Calculated properties

With r²SCAN, we obtain for CaYCuTe2S (Cmcm) a volume of the conventional unit cell (24 atoms) of 605.5 Å³ and a volume per atom of 25.23 Å³. With PET-OMat-S+D3(BJ) (machine-learned potential), we obtain for VSnS4 (P3m1) a volume of the conventional unit cell of 119.7 Å³ and a number of atoms in the cell of 6. Calculations on HfTi3C4 (C2/m) with GFN1-xTB (tight binding) yield a volume of the conventional unit cell of 166.0 Å³, a number of formula units Z of 2 and a volume per atom of 10.37 Å³. With r2SCAN+rVV10, we obtain for Ca2SnS4 (P-1) a volume of the conventional unit cell of 325.1 Å³ and a number of atoms in the cell of 14. Calculations on Ga5BP4Sb2 (P3m1) with GGA-PBEsol yield a volume of the conventional unit cell (12 atoms) of 253.5 Å³. Calculations on SnSe2 (I-42d) with PBE+D3 yield a volume of the conventional unit cell (12 atoms) of 375.7 Å³. Calculations on Mn3Co3Ga2N2 (Pmmm) with GGA-PBEsol yield a volume of the conventional unit cell (10 atoms) of 101.4 Å³ and a volume per atom of 10.14 Å³. Calculations on Zn2Ge2PAs3 (Amm2) with GGA-PBEsol yield a volume of the conventional unit cell of 700.3 Å³, a number of formula units Z of 4 and a volume per atom of 21.88 Å³. Calculations on Rb4Zr6CCl18 (C2/m) with r2SCAN+rVV10 yield a volume of the conventional unit cell (Z = 2) of 1556 Å³. Calculations on L12 FePd3 (Pm-3m) with LAK yield a volume of the conventional unit cell of 61.87 Å³ and a number of formula units Z of 1. With GGA-PBE, we obtain for ZrAgZnC2 (I-4m2) a volume of the conventional unit cell of 191.5 Å³ and a number of formula units Z of 2. With r²SCAN, we obtain for Mn2S3 (R-3c) a volume of the conventional unit cell (hexagonal axes) of 540.9 Å³ and a number of atoms in the cell of 30. With GGA-PBEsol, we obtain for full-Heusler LuPd2Sn a volume of the conventional unit cell (Z = 4) of 290.4 Å³. With LAK, we obtain for orthorhombic LiGaSe2 a volume of the conventional unit cell (Z = 4) of 388.2 Å³. Calculations on Ni6In2Sn3Sb (Pmm2) with PET-OMat-S (machine-learned potential) yield a volume of the conventional unit cell of 209.5 Å³ and a number of formula units Z of 1. With GGA-PBEsol, we obtain for ScB2N3 (Amm2) a volume of the conventional unit cell (Z = 4) of 237.7 Å³ and a volume per atom of 9.902 Å³. With GGA-PBEsol, we obtain for SrCu2GeTe4 (I-42m) a volume of the conventional unit cell of 448.4 Å³ and a number of atoms in the cell of 16. With GGA-PBEsol, we obtain for AlGa2BP4 (P-42m) a volume of the conventional unit cell (8 atoms) of 142.2 Å³. Calculations on Ta2TiN3 (P6_3/mmc) with PET-MAD-S 1.6 (machine-learned potential) yield a volume of the conventional unit cell of 125.2 Å³ and a number of formula units Z of 2. With r²SCAN, we obtain for CuMg2(AsO4)2 (P-1) a volume of the conventional unit cell (Z = 1) of 155.3 Å³ and a volume per atom of 11.95 Å³. Calculations on VMoS5 (I4mm) with GGA-PBEsol yield a volume of the conventional unit cell (Z = 2) of 413.5 Å³. With PET-OMat-S+D3(BJ) (machine-learned potential), we obtain for Si4Se7S (P3m1) a volume of the conventional unit cell (12 atoms) of 253.6 Å³ and a volume per atom of 21.13 Å³. With r²SCAN, we obtain for Nb4Co4GaGe3 (P-43m) a volume of the conventional unit cell of 183.1 Å³, a number of formula units Z of 1 and a volume per atom of 15.26 Å³. With GGA-PBE, we obtain for LiVO3 (C2/c) a volume of the conventional unit cell (40 atoms) of 491.6 Å³. Calculations on Rb2K3TlF6 (C2/m) with r²SCAN yield a volume of the conventional unit cell (24 atoms) of 489.8 Å³. With BEEF-vdW, we obtain for FeV2O4 (Fd-3m) a volume of the conventional unit cell of 607.6 Å³, a number of atoms in the cell of 56 and a volume per atom of 10.85 Å³. With r²SCAN, we obtain for monoclinic AgSbS2 (C2/c) a volume of the conventional unit cell of 777.0 Å³, a number of formula units Z of 8 and a volume per atom of 24.28 Å³. With LDA, we obtain for Rb2PbZnF6 (Fm-3m) a volume of the conventional unit cell of 652.0 Å³, a number of formula units Z of 4 and a volume per atom of 16.30 Å³. With r²SCAN, we obtain for Cs3Mo2Br9 (R3m) a volume of the conventional unit cell (hexagonal axes) of 1483 Å³ and a number of atoms in the cell of 42. Calculations on α-BeSO4 with r2SCANh yield a volume of the conventional unit cell of 139.2 Å³, a number of formula units Z of 2 and a volume per atom of 11.60 Å³. Calculations on K3LuCl6 (P2_1/c) with GGA-PBE yield a volume of the conventional unit cell of 636.4 Å³, a number of formula units Z of 2 and a volume per atom of 31.82 Å³. With GGA-PBEsol, we obtain for ZrTiNb2N4 (Pmm2) a volume of the conventional unit cell of 84.01 Å³ and a number of atoms in the cell of 8.